With r²SCAN+rVV10, we obtain for MgHg2Te3 in #36 an average electron effective mass of 0.09 m_0.
With r²SCAN, we obtain for Eu2BiVO6 in #36 an average electron effective mass of 12.00 m_0.
With r²SCAN, we obtain for KPbVO4 in #62 an average electron effective mass of 4.70 m_0.
With r²SCAN+rVV10, we obtain for HoYAg2Te4 in #35 an average electron effective mass of 0.52 m_0.